Simulation summary

Al1 In2 Sb3 in I4̄m2, no. 119 | MACE-MPA-0 (machine-learned potential) | conventional cell volume 406.1 Å³ | number of atoms in the cell 12 | volume per atom 33.85 Å³
SnCd3Zn3Se7 in R3m | PET-OMAD-S (machine-learned potential) | conventional cell volume (hexagonal axes, 42 atoms) 1111 Å³